{"formula": "HfSnPt2S8", "sg": "C2/m, monoclinic", "xc": "PET-OMat-S (machine-learned potential)", "unit cell volume (24 atoms) [Å³]": 532.6, "volume per atom [Å³]": 22.19}
{"formula": "In3N2P", "sg": "Imm2, orthorhombic", "xc": "DFT-r2SCAN", "unit cell volume [Å³]": 221.6, "number of atoms in the cell": 12, "volume per atom [Å³]": 18.47}
{"formula": "Pd7SnSe2", "sg": "I4/mmm, tetragonal", "xc": "DFT-r2SCAN", "unit cell volume [Å³]": 340.2, "number of atoms in the cell": 20}
{"formula": "TiNb2Si2", "sg": "P4/mbm", "xc": "MS1", "unit cell volume [Å³]": 154.9, "number of formula units Z": 2, "volume per atom [Å³]": 15.49}
{"formula": "Ta2CrB6", "sg": "P6/mmm", "xc": "DFT-r2SCAN", "unit cell volume [Å³]": 78.75, "number of atoms in the cell": 9}
{"formula": "Ti2SiGe3", "sg": "P3m1, trigonal", "xc": "DFT-PBE", "unit cell volume [Å³]": 144.8, "number of formula units Z": 1}
{"formula": "SrAlGaGe2", "sg": "I-4m2, tetragonal", "xc": "optB86b-vdW", "unit cell volume (Z = 2) [Å³]": 222.9, "volume per atom [Å³]": 22.29}
{"formula": "CsRbFe2Se4", "sg": "C2", "xc": "r²SCAN+rVV10", "unit cell volume (16 atoms) [Å³]": 487.7}
{"formula": "Mn3RhN", "sg": "Pm-3m, cubic", "xc": "DFT (LDA)", "unit cell volume (5 atoms) [Å³]": 49.76, "volume per atom [Å³]": 9.952}
{"formula": "cadmium antimonide", "sg": "Pbca, orthorhombic", "xc": "PET-OMAD-S (machine-learned potential)", "unit cell volume [Å³]": 452.7, "number of formula units Z": 8}
{"formula": "Na4K2I5Cl", "sg": "C2/m", "xc": "PET-OMat-S+D3(BJ) (machine-learned potential)", "unit cell volume (Z = 2) [Å³]": 809.8}
{"formula": "L12 FePd3", "sg": "Pm-3m", "xc": "DFT-HSE06", "unit cell volume (Z = 1) [Å³]": 58.07}
{"formula": "Lu3Bi2O5Cl5", "sg": "P21/m, monoclinic", "xc": "PBE0", "unit cell volume (Z = 2) [Å³]": 605.4, "volume per atom [Å³]": 20.18}
{"formula": "silver diphosphide", "sg": "P21/c, monoclinic", "xc": "r²SCAN+rVV10", "unit cell volume (24 atoms) [Å³]": 456.5, "volume per atom [Å³]": 19.02}
{"formula": "WHfSTe3", "sg": "P3m1", "xc": "rev-vdW-DF2", "unit cell volume [Å³]": 153.5, "number of formula units Z": 1}
{"formula": "lithium dichromate", "sg": "P-1, triclinic", "xc": "r²SCAN+rVV10", "unit cell volume [Å³]": 246.2, "number of formula units Z": 2}
{"formula": "PtCoNi14", "sg": "Amm2, orthorhombic", "xc": "DFT-PBEsol", "unit cell volume (32 atoms) [Å³]": 343.9}
{"formula": "C3H9ISn", "sg": "P21/m, monoclinic", "xc": "r²SCAN+D3(BJ)-ATM", "unit cell volume (Z = 2) [Å³]": 383.1}
{"formula": "YAg5", "sg": "C2/m, monoclinic", "xc": "SevenNet-0 (machine-learned potential)", "unit cell volume [Å³]": 240.3, "number of formula units Z": 2, "volume per atom [Å³]": 20.02}
{"formula": "MgYNi4", "sg": "F-43m, cubic", "xc": "DFT-PBEsol", "unit cell volume (Z = 4) [Å³]": 328.9, "volume per atom [Å³]": 13.71}
{"formula": "Y6TeS12", "sg": "R-3, rhombohedral", "xc": "DFT-PBEsol", "unit cell volume (hexagonal axes, Z = 3) [Å³]": 1318}
{"formula": "tin antimonide", "sg": "P-6m2, hexagonal", "xc": "PET-OMAD-S (machine-learned potential)", "unit cell volume (2 atoms) [Å³]": 52.36, "volume per atom [Å³]": 26.18}
{"formula": "AlInP2", "sg": "P-4m2, tetragonal", "xc": "DFT-PBEsol", "unit cell volume [Å³]": 90.94, "number of formula units Z": 1}
{"formula": "CIN", "sg": "R3m, rhombohedral", "xc": "PET-MAD-S 1.6+D3(BJ) (machine-learned potential)", "unit cell volume (hexagonal axes, Z = 3) [Å³]": 227.5}
{"formula": "BaSrScBiO6", "sg": "R3, rhombohedral", "xc": "MACE-MPA-0 (machine-learned potential)", "unit cell volume (hexagonal axes, 30 atoms) [Å³]": 445.1}
{"formula": "ordered Ga0.6Al0.4Sb", "sg": "R3m, rhombohedral", "xc": "PET-OMat-S (machine-learned potential)", "unit cell volume (hexagonal axes, 30 atoms) [Å³]": 903.2}
{"formula": "Ti3RuZn2", "sg": "P4/mmm", "xc": "DFT-PBEsol", "unit cell volume (6 atoms) [Å³]": 87.75}
{"formula": "ordered Ga0.5Al0.5P", "sg": "P-4m2, tetragonal", "xc": "DFT-PBE", "unit cell volume [Å³]": 83.49, "number of atoms in the cell": 4}
{"formula": "CsZnP", "sg": "P63/mmc, hexagonal", "xc": "DFT-r2SCAN", "unit cell volume (6 atoms) [Å³]": 169.9}
{"formula": "Rb2AlS2I", "sg": "C2/m, monoclinic", "xc": "HSEsol", "unit cell volume (24 atoms) [Å³]": 838.3}
{"formula": "NbNO5", "sg": "P4/nmm, tetragonal", "xc": "DFT-PBEsol", "unit cell volume (Z = 2) [Å³]": 148.3}
{"formula": "Pt2CuAl", "sg": "Pmmm, orthorhombic", "xc": "MACE-MPA-0 (machine-learned potential)", "unit cell volume (Z = 1) [Å³]": 56.35, "volume per atom [Å³]": 14.09}